Calculated properties

[DFT-LDA] Hg3SSe2 in I-4m2: frequency of the lowest Γ-point optical mode (negative values denote imaginary frequencies) = 20.09 cm⁻¹